compound, symmetry, method, result, observed
ZrRuP, Pnma, DFT-r2SCAN, energy above the hull (EAH) 0.0 meV/atom; cohesive energy Ec 6.34 eV atom⁻¹; density of states at the Fermi energy 0.60 per eV per atom; bare Sommerfeld coefficient 4.23 mJ/(mol K²); ρ 8.10 g/cm3, -
Fe3C, P6322, DFT-r2SCAN, energy above the hull (EAH) 149 meV/atom; cohesive energy Ec 5.25 eV atom⁻¹; density of states at the Fermi energy 0.57 per eV per atom; bare Sommerfeld coefficient 5.36 mJ/(mol K²); ρ 7.33 g/cm3, "Fe3C (Pnma): Sommerfeld coefficient 6.24 mJ/(mol K²); Fe3C (cohenite (cementite), Pnma): density 7.68 g/cm³ (calculated from cell, X-ray)"
NiCo2RhO6, R3, r2SCAN+U, energy above the hull (EAH) 90 meV/atom; density of states at the Fermi energy 0.32 per eV per atom; bare Sommerfeld coefficient 7.6 mJ/(mol K²); ρ 6.47 g/cm3, -
BiSc4N2S, P-6m2, DFT-r2SCAN, energy above the hull (EAH) 134 meV/atom; cohesive energy Ec 5.57 eV atom⁻¹; density of states at the Fermi energy 0.53 per eV per atom; bare Sommerfeld coefficient 10.00 mJ/(mol K²); ρ 5.82 g/cm3; ΔEf with SOC -1.691 eV atom⁻¹, -
YMn2Si2C, P4/mmm, DFT-r2SCAN, energy above the hull (EAH) 68 meV/atom; cohesive energy Ec 5.05 eV atom⁻¹; density of states at the Fermi energy 0.33 per eV per atom; bare Sommerfeld coefficient 4.62 mJ/(mol K²); ρ 5.37 g/cm3, -
Ta3Ga2C, P4132, DFT-r2SCAN, energy above the hull (EAH) 50 meV/atom; cohesive energy Ec 6.64 eV atom⁻¹; density of states at the Fermi energy 0.24 per eV per atom; bare Sommerfeld coefficient 3.36 mJ/(mol K²); ρ 13.28 g/cm3; ΔEf with SOC -0.453 eV atom⁻¹, -
Ba2GdO4, I4/mmm, DFT-r2SCAN, energy above the hull (EAH) 86 meV/atom; cohesive energy Ec 5.67 eV atom⁻¹; density of states at the Fermi energy 0.65 per eV per atom; bare Sommerfeld coefficient 10.78 mJ/(mol K²); ρ 6.35 g/cm3, -
Zr2FeZn3, R-3m, DFT-r2SCAN, energy above the hull (EAH) 73 meV/atom; cohesive energy Ec 3.67 eV atom⁻¹; density of states at the Fermi energy 0.68 per eV per atom; bare Sommerfeld coefficient 9.60 mJ/(mol K²); ρ 7.38 g/cm3, -